Simulation summary

LiSrSbTe3 (space group P2_1/m)
functional: AM05
remark: doubtful
hole conductivity effective mass (directional harmonic mean): 0.589 mₑ

In3Ni2 (space group P-3m1)
functional: r2SCAN
magnetization M: 0.00 μ_B/atom

Al5Fe2Hf4 (space group P2/m)
functional: r2SCAN
calculated band gap: 0.00 eV

ZrK2Ge2O7 (space group C2/c), N incorporated on the O sublattice, Wyckoff position 4e (0, 0.14, 0.25), at the chemical potential limit most favorable to the defect
functional: r2SCAN with HSE06 band edges
remark: further charges may be stable
ΔE_f(q = +3) with the Fermi energy at the VBM: -1.92 eV
ΔE_f(q = +1) with the Fermi energy at the VBM: 1.79 eV
ΔE_f(q = 0) with the Fermi energy at the VBM: 2.76 eV
ΔE_f(q = -1) with the Fermi energy at the VBM: 5.11 eV

hexagonal BaAl2O4(0001) with a tetragonal CuBS2(103) overlayer
functional: r2SCAN+rVV10
interface separation energy: 0.925 J/m2
smallest cross-interface atomic separation: 2.07 angstrom
interface dipole Δ: 0.688 eV

Pt2PI (space group P-4m2)
functional: r2SCAN
cell volume per atom: 22.5 A^3/atom

BeP2 (beryllium diphosphide) (space group P2_1/c), (010) plane strained biaxially by -0.5%
functional: GLLB-SC
hole conductivity effective mass (directional harmonic mean): 0.441 mₑ

InScSe3 (space group Cmc2_1)
functional: r2SCAN + SOC
remark: The undoped crystal's own electrons and holes change the coefficient by 10 μV/K or more up to 10¹⁹ per cm³ at 900 K, and the second set's often at heavier doping and lower temperature too. Those values hang on the gap, and on giving electrons and holes the same relaxation time. r2SCAN usually makes a gap too narrow. HSE06 gives these bands a gap of 1.29 eV
Seebeck coefficient along a at zero doping and T = 600 K: -461 uV/K
Seebeck coefficient along a at zero doping and T = 900 K: -306 uV/K
intrinsic Seebeck coefficient along the b axis at 600 K: 860 uV/K
intrinsic Seebeck coefficient along the b axis at 900 K: 620 uV/K
undoped c-axis Seebeck coefficient at 600 K: -659 uV/K
undoped c-axis Seebeck coefficient at 900 K: -469 uV/K

Ga4InMgS8 (space group F-43m)
functional: HSE06
cell volume per atom: 20.0 A^3/atom

VRuRh (space group P63/mmc)
functional: r2SCAN
real part of the dielectric constant at a wavelength of 633 nm: 4.1
optical dielectric constant (imaginary part, 633 nm): 69

erbium aluminum garnet (ErAG)
functional: AM05
longitudinal wave velocity v_l: 7.12 km/s
shear sound velocity: 4.10 km/s
Θ_D: 616 K
experimental value: Debye temperature 630 K

Ca2MgPd (space group P4/mmm)
functional: r2SCAN
⟨V_Bader⟩(Ca): 15.8 Å³
⟨V_Bader⟩(Mg): 38.2 Å³
⟨V_Bader⟩(Pd): 35.3 Å³

Ba5Fe4S11 (space group Pmn21)
functional: r2SCAN+rVV10
K_0: 42 GPa

CuPdZrSi2 (space group I-4m2)
functional: r2SCAN
zirconium electric field gradient (V_zz): 2.15 ×10²¹ V/m²
Zr-site field-gradient asymmetry parameter: 0.00
modulus of the zirconium nuclear quadrupole coupling e²Qq/h: 9.14 MHz
highest Zr NQR frequency: 2.74 MHz
palladium electric field gradient (V_zz): -0.90 ×10²¹ V/m²
Pd-site field-gradient asymmetry parameter: 0.00

NiAs-type nickel monosulfide
functional: r2SCAN+rVV10
K_0: 117 GPa
experimental value: bulk modulus 156 GPa (NiAs type, diamond-anvil powder XRD)

La3B2N4 (space group Immm)
functional: r2SCAN
modulus of the nitrogen nuclear quadrupole coupling e²Qq/h: 1.21 MHz
highest N NQR frequency: 1.06 MHz

Li3SbO4 (lithium orthoantimonate) (space group P2/c), O self-interstitial
functional: r2SCAN with HSE06 band edges
remark: further charges may be stable
zero-phonon line energy E_ZPL for capture of an electron by the defect with charge +1: 3.24 eV
lattice relaxation energy for electron capture by the +1 charge state: 1.35 eV
PL peak position for radiative electron capture by the +1 charge state: 1.89 eV
emission FWHM at 300 K for electron capture in charge state +1: 0.88 eV

ZnSnF6 (space group R-3)
functional: r2SCAN
elastic constant C15: -1.5 GPa

rock-salt calcium telluride, p-type transport
functional: r2SCAN + SOC
300 K Seebeck coefficient when doped to 1e+18 carriers per cubic centimeter: 446 uV/K
300 K Seebeck coefficient when doped to 1e+19 carriers per cubic centimeter: 253 uV/K
300 K Seebeck coefficient when doped to 1e+20 carriers per cubic centimeter: 93 uV/K
300 K Seebeck coefficient when doped to 1e+21 carriers per cubic centimeter: 24 uV/K

Al4PdCo3 (space group P4/mmm)
functional: r2SCAN
450 nm reflectance: 37 %
550 nm reflectance: 44 %
633 nm reflectance: 45 %
650 nm reflectance: 46 %

kyawthuite (bismuth antimonate), Bi vacancy defect, growth conditions giving the lowest defect formation energy
functional: r2SCAN with HSE06 band edges
remark: further charges may be stable
ΔE_f(q = +3) with the Fermi energy at the VBM: 2.56 eV
ΔE_f(q = +2) with the Fermi energy at the VBM: 3.05 eV
ΔE_f(q = +1) with the Fermi energy at the VBM: 3.76 eV
ΔE_f(q = 0) with the Fermi energy at the VBM: 5.25 eV
ΔE_f(q = -1) with the Fermi energy at the VBM: 6.65 eV
ΔE_f(q = -3) with the Fermi energy at the VBM: 9.98 eV

Bi5O7(NO3) (pentabismuth heptaoxide nitrate) (space group P2_1/c), La incorporated on the Bi sublattice, 4e site (0.35, 0.69, 0.91), in equilibrium with the decomposition products of the host
functional: r2SCAN with HSE06 band edges
ΔE_f(q = 0) with the Fermi energy at the VBM: 0.20 eV

ZnTeO4 (space group P2/c)
functional: r2SCAN
elastic constant C44: 77.7 GPa
elastic constant C55: 59.5 GPa
elastic constant C66: 68.8 GPa
elastic constant C15: 31.3 GPa
elastic constant C25: 24.4 GPa
elastic constant C35: 28.6 GPa

InCs2Sb (space group Amm2)
functional: r2SCAN+rVV10 shifted to the HSE06 gap
refractive index n_a at 589 nm: 4.04
refractive index at 589 nm for light polarized along b: 2.27
index of refraction along c at a wavelength of 589 nm: 3.00